Computed values

formula, space group, functional, remark, result
a-(In₂O₃)₀.₅₂₈(SiO₂)₀.₃₇₄(Ga₂O₃)₀.₀₉₈, -, r2SCAN+rVV10, a learned potential made the glass, volumetric mass density 5.625 g/cm3; Young's modulus of elasticity 94.307 GPa; average cation coordination number 5.081; bond length (mean) 2.027 Å; ΔE_form -2.108 eV/atom
a-(HfO₂)₀.₆₃(TiO₂)₀.₂₇(SiO₂)₀.₁, -, r2SCAN+rVV10, a learned potential made the glass, volumetric mass density 7.301 g/cm3; Young's modulus of elasticity 129.394 GPa; average cation coordination number 5.965; bond length (mean) 2.032 Å; ΔE_form -3.526 eV/atom
ordered Mg₀.₂Cd₀.₈S, "I4̄, tetragonal", r2SCAN+rVV10, -, ρ_calc 4.31 g/cm3; E_hull (compound itself excluded from the hull) 13 meV/atom; E_coh per atom 3.20 eV/atom
a-(SiO₂)₀.₅₅(MgO)₀.₄₅, -, r2SCAN+rVV10, a learned potential made the glass, density d 2.67 g/cm3